crystal  symmetry  case  functional  remark  result
PbNaB5O9  P21/c, no. 14  B-site Be, 4e site at (0.33, 0.11, 0.73), most favorable growth conditions for the defect  r2SCAN with HSE06 band edges  -  defect formation enthalpy with the Fermi energy at midgap 0.11 eV
CoAl4B2O10  P21/c  -  HSE06 hybrid DFT  -  theoretical E_gap 4.83 eV
Sn5As4S  I4/mmm, no. 139  -  r2SCAN meta-GGA  -  mean atomic volume 23.9 A^3/atom
manganese ruthenium selenide (MnRuSe2)  P-4m2, no. 115  at 600 kelvin  r2SCAN+rVV10  metallic, and in good metals electrons carry most of the heat; the lattice part leaves out scattering by electrons, so may be too high  κL 4.4 W/(m·K); monoisotopic lattice thermal conductivity 4.4 W/(m·K); lattice thermal conductivity κL for 100 nm grains 3.1 W/(m·K); lattice component of thermal diffusivity 2.2 mm²/s; constant-volume heat capacity 1.99 MJ/(m³ K); Cv-weighted anharmonic phonon linewidth as % of frequency 2.4
NaPO3  P-1, no. 2  O vacancy, 2i site at (0.13, 0.73, 0.51)  HSE06 hybrid DFT  further charges may be stable  (2+/0) thermodynamic transition level above the valence band edge 2.67 eV; (2+/0) thermodynamic transition level below the conduction band edge 4.53 eV
mercury beryllium sulfide (Hg3BeS4)  I-42m, no. 121  -  G0W0 with spin-orbit coupling  -  theoretical E_gap 1.44 eV
normal spinel SnMg2O4  -  electrons in the conduction band  HSE06+SOC  -  thermoelectric power at 600 K and a carrier density of 1e+18 cm⁻³ -438 μV K⁻¹; thermoelectric power at 600 K and a carrier density of 1e+19 cm⁻³ -245 μV K⁻¹; thermoelectric power at 600 K and a carrier density of 1e+20 cm⁻³ -89 μV K⁻¹
ReK2Rb2CsO6  C2/m, no. 12  -  HSE06 hybrid DFT  -  theoretical E_gap 3.66 eV
Mn3Fe3Ni4  P4/mmm  (110) surface, 6.9 Å film  HISS  doubtful: it includes the strain energy of another functional's geometry  surface energy σ 0.82 J/m2
nickel platinum arsenide (Ni7PtAs2)  I4/mmm, no. 139  -  r2SCAN meta-GGA  -  largest local spin moment inside an integration sphere 0.56 Bohr magnetons
SrMg2AuAg  Fmm2  -  MACE-MPA-0 (machine-learned potential)  -  mean atomic volume 24.8 A^3/atom
CaMg2As2  P-3m1  interstitial Mg  r2SCAN with HSE06 band edges  further charges may be stable  (2+/+) thermodynamic transition level above the valence band edge 1.80 eV; (2+/+) thermodynamic transition level below the conduction band edge 0.11 eV; (+/0) thermodynamic transition level above the valence band edge 1.88 eV; (+/0) thermodynamic transition level below the conduction band edge 0.03 eV
Zr4TaFe5 intermetallic  P4/mmm, no. 123  -  r2SCAN meta-GGA  metallic, and in good metals electrons carry most of the heat  Pugh ratio (K/G) 2.44; speed of longitudinal sound waves 5.12 km/s; S-wave velocity VS 2.64 km/s; Debye sound velocity vD 2.95 km/s; ΘD 351 K; minimum lattice thermal conductivity 0.92 W/(m·K)
Ga3AlSb2As2  Fmm2  -  HSE06 hybrid DFT  -  E_f -0.35 eV per atom
beta-Si3N4  -  defect pair of N-site O and interstitial O  HSE06 hybrid DFT  -  (0/-) thermodynamic transition level above the valence band edge 1.29 eV; (0/-) thermodynamic transition level below the conduction band edge 4.48 eV; (-/3-) thermodynamic transition level above the valence band edge 5.55 eV; (-/3-) thermodynamic transition level below the conduction band edge 0.23 eV
TiBaTeO6  P-31c, no. 163  at 600 kelvin  r2SCAN meta-GGA  -  median MFP of heat-carrying phonons 9.3 nm; v_median of heat-carrying phonons 2.6 km/s; thermal-conductivity-weighted median phonon lifetime 4.2 ps